Simulation summary

α-Sr2VO4 in I4/mmm, +1% biaxial strain in the (001) plane; PET-OMat-S (machine-learned potential); energy relative to the unstrained structure 1.680 meV per atom; half-trace of the in-plane stress tensor (compression negative) 1.893 GPa
AlPt₂Pd in P4/mmm; WC (remark: doubtful: it includes the strain energy of another functional's geometry); formation enthalpy -0.69 eV atom⁻¹
Pt₄Mg₇Ca₃ in C2/m; r2SCAN; bulk resistivity times mean free path along the axis where the product is largest 26.0 ×10⁻¹⁶ Ω m²
La₆Ge₂AsS₃ in C2/m; r2SCAN+rVV10; mean interband ε″ (800–2500 nm) 7.6